Calculated properties

DFT (r2SCAN) predicts that GeSc2Se2Te2 (space group #119) has a volume of the conventional unit cell (14 atoms) of 366.8 Å³.
DFT (r2SCAN) gives NaLiAg2Sr2S4 (space group Cm) a volume of the conventional unit cell of 446.4 Å³ and a number of formula units Z of 2.
DFT-PBEsol predicts that Pd6Ca2Sb (space group #12) has a volume of the conventional unit cell (Z = 2) of 334.8 Å³.
SCAN+rVV10 predicts that Ru2GeZn (space group P4/mmm) has a volume of the conventional unit cell of 52.92 Å³ and a number of formula units Z of 1.